Calculated properties

Within DFT (r2SCAN), tetragonal magnesium zirconium titanium nitride (MgZr2TiN) (P4/mmm) is found to have a Zr 4d PDOS at EF (states/eV/Zr atom) of 0.73, a Ti 3d PDOS at EF (states/eV/Ti atom) of 0.60 and a N 2p PDOS at EF (states/eV/N atom) of 0.050. Within hybrid DFT (HSE06), monoclinic CK4N4Si (C2/m) is found to have an atomic volume of 20 Å3/atom.